DFT results

[r²SCAN+U, scaled to measurement] CaLa2S2F4 (I4/mmm): Eem(Mn²⁺) from r²SCAN+U = 2.50 eV